Compound, Symmetry, Theory, Result
Mo2IrAl9, No. 149, hybrid DFT (HSE06), cell volume V (Z = 1) 178.7 Å³
Ba2DyBiO6, No. 225, DFT (r2SCAN), cell volume V (Z = 4) 638.0 Å³; volume per atom 15.95 Å³
cadmium metasilicate, No. 62, DFT (PBEsol), cell volume V 184.8 Å³; number of atoms in the cell 20
LaMg2NbN4, No. 121, DFT (r2SCAN), cell volume V 223.0 Å³; number of formula units Z 2